Simulation summary

TcHg3Mg8Te12 [No. 1], anion: Te by r2SCAN+rVV10 => energy of hydrolysis to H2Te -0.59 eV per H₂O